First-principles data

According to HSE06, monoclinic BaMgB2O5 in C2, No. 5 (+1% (100) biaxial strain, out-of-plane dimension fixed) has a lowest optical-branch frequency at the BZ center (negative for an imaginary mode) of 94.38 1/cm. At the HSE06 level, GeSi3 in I-42d (-1.5% uniaxial strain along [100]) shows a lowest optical-branch frequency at the BZ center (negative for an imaginary mode) of 121.3 1/cm.